Computed values

With r2SCAN+rVV10, we obtain for Ba3GeS5 (No. 62) a ΔEf of -1.90 eV atom⁻¹.
Calculations on chalcopyrite Sb2SiZn with HSE06+D3 yield a ΔEf of 0.03 eV atom⁻¹.
With r²SCAN, we obtain for Ag6Al6Y (No. 71) a ΔEf of -0.19 eV atom⁻¹.
Calculations on AgLiPbS2Se2Sn (No. 1) with SevenNet-0 (machine-learned potential) yield a ΔEf of -0.54 eV atom⁻¹.
Calculations on Cu2MnNi (No. 123) with r²SCAN yield a ΔEf of -0.09 eV atom⁻¹.
Calculations on NiNb2N4 (Immm) with r²SCAN yield a ΔEf of -0.54 eV atom⁻¹.
Calculations on HgNi4O14Tl3 (No. 166) with r²SCAN yield a ΔEf of -0.76 eV atom⁻¹.
With r2SCAN+rVV10, we obtain for BaTe8Zr4 (No. 164) a ΔEf of -1.18 eV atom⁻¹.